{"formula": "BaRh2Si9 (barium rhodium silicide)", "sg": "C2/c", "case": "(010) surface plane", "xc": "r²SCAN", "WF [eV]": 4.41}
{"formula": "Ca3Y3MnS8 (calcium yttrium manganese sulfide)", "sg": "R-3m", "xc": "r²SCAN", "modulus of rigidity (G) [GPa]": 43.1, "Young's modulus E [GPa]": 107, "ν": 0.24, "ρ [g/cm³]": 3.36, "modulus of hydrostatic compression [GPa]": 68.3, "universal anisotropy factor A_U": 0.54}